Crystal & Space group & Theory & Cell volume V [Å³] & Number of formula units Z \\
\hline
trigonal CuNa$_2$ClBr$_2$ & P3m1, #156 & PBE+D3(BJ) & 131.3 & 1 \\